Calculated properties

SnP3 (R-3m, No. 166), CB electrons
functional: r2SCAN with spin–orbit coupling
remark: The undoped crystal's own electrons and holes change the coefficient by 10 μV/K or more up to 10²¹ per cm³ at 300 K, up to 10²¹ at 600 K and up to 10²¹ at 900 K, and the second set's often at heavier doping and lower temperature too. Those values, of which some even have their sign reversed, hang on the overlap, and on giving electrons and holes the same relaxation time. r2SCAN can close a real gap. HSE06 gives these bands no gap
thermoelectric power (TEP) at 900 K with doping of 1e+18 per cubic centimetre: 9 uV/K
thermoelectric power (TEP) at 900 K with doping of 1e+19 per cubic centimetre: 9 uV/K
thermoelectric power (TEP) at 900 K with doping of 1e+20 per cubic centimetre: 9 uV/K
thermoelectric power (TEP) at 900 K with doping of 1e+21 per cubic centimetre: 11 uV/K